According to DFT (PBE), Ca2TiSnO6 (P4/mmm, No. 123) has a unit cell volume of 125.9 Å³ and a number of formula units Z of 1.

At the r2SCAN meta-GGA level, orthorhombic Bi2SiO5 (Cmc21, No. 36) shows a unit cell volume (Z = 4) of 446.8 Å³ and a volume per atom of 13.96 Å³.

At the HSE06 hybrid DFT level, B3 ZnO shows a cell volume V of 95.44 Å³ and a number of formula units Z of 4.

At the r2SCAN meta-GGA level, BeLi2SnS4 (I-4, No. 82) shows a unit-cell volume of 315.5 Å³ and a number of formula units Z of 2.

According to HSE06 hybrid DFT, CaLaAuCu (P3m1, No. 156) has a volume of the conventional unit cell (4 atoms) of 109.5 Å³.

According to DFT (PBE), LiBiO3 (R-3c) has a volume of the unit cell (hexagonal axes, 30 atoms) of 372.1 Å³ and a volume per atom of 12.40 Å³.

According to r2SCAN meta-GGA, MnFeB2 (Imm2) has a volume of the unit cell (Z = 2) of 66.73 Å³.

At the r2SCAN meta-GGA level, La2AsSe (Fmmm, No. 69) shows a cell volume V (64 atoms) of 1865 Å³ and a volume per atom of 29.14 Å³.

At the r2SCAN meta-GGA level, Ca2FeMoO6 (R3, No. 146) shows a cell volume (hexagonal axes) of 345.9 Å³ and a number of atoms in the cell of 30.

At the DFT (PBEsol) level, Ni3InGa2 (P4/mmm) shows a unit cell volume (Z = 1) of 77.40 Å³.

At the r2SCAN meta-GGA level, YScHf2Ag2 (P-1, No. 2) shows a unit cell volume (12 atoms) of 263.7 Å³.

At the r2SCAN meta-GGA level, ScCo4As2 (P42/mnm) shows a cell volume V (14 atoms) of 187.3 Å³.

At the r2SCAN meta-GGA level, BaNi2Si4 (I4/mmm, No. 139) shows a conventional cell volume (Z = 2) of 269.6 Å³.

At the DFT-LDA level, palladinite (PdO) shows a unit cell volume of 47.93 Å³ and a number of formula units Z of 2.

According to DFT (PBEsol), CoNiAg6 (Cmmm, No. 65) has a conventional cell volume of 244.7 Å³ and a number of formula units Z of 2.

At the DFT (PBEsol) level, Nb2Co3NiSi6 (R3m, No. 160) shows a conventional cell volume (hexagonal axes, 36 atoms) of 493.9 Å³.